Computed values

* triclinic CdCl$_{6}$FeK$_{2}$ (space group P$\bar{1}$): r2SCAN+U+rVV10 electrons per atom (filled shells, K 3p) 6.0, band centre from the valence band top (filled shells, K 3p) -12.32 eV, electrons per atom (filled shells, Cd 4d) 10, band centre from the valence band top (filled shells, Cd 4d) -7.62 eV, electrons per atom (filled shells, Fe 3d) 6.2, band centre from the valence band top (filled shells, Fe 3d) -3.49 eV
* Ti3Cu2 (space group I4/mmm): r²SCAN mean Bader charge (Ti) 0.50 e, mean Bader charge (Cu) -0.76 e